Simulation summary

Mg4Te3Se [Cm]
functional: DFT-PBEsol
α$_{V}$/3 (300 K): 3.214 ×10⁻⁶ K⁻¹
mode-averaged Grüneisen parameter at room temperature: 0.300
C$_{p}$ at room temperature: 187.28 J/(mol K)
third-law entropy at 298.15 K: 303.20 J/(mol K)

tetragonal Sn$_{2}$Ru$_{4}$La [#140], element: Sn
functional: PET-MAD, harmonic, at constant volume, on a structure that the potential relaxed and DFT didn't
harmonic heat capacity at 298 K by a learned potential: 167.3 J/(mol K)